Calculations on cubic AlSn$_{2}$TaO$_{6}$ in Fm$\bar{3}$m, cubic (on the lattice of ScSn2TaO6) with hybrid DFT (HSE06) (remark: doubtful) yield an absorption index k at 589 nm of 0.000.